1. CaCuTi(PO4)3 [R3c]: r2SCAN valence-band hole effective mass within the ab plane 1.7 m_e, hole effective mass along the c axis 7.5 m_e
2. triclinic BP2H5 [P1, No. 1]: r2SCAN+rVV10 hole effective mass along a direction 10° from [1−10] 0.57 m_e, hole effective mass along a direction 20° from [110] 2.7 m_e, effective mass of holes at 13° to the ab-plane normal 5.5 m_e